DFT results

| Compound | Symmetry | Theory | Volume of the conventional unit cell [Å³] | Number of atoms in the cell | Volume per atom [Å³] |
|---|---|---|---|---|---|
| Cd₃ZnTe₄ | P4̄3m | GGA-PBE | 275.7 | 8 | 34.46 |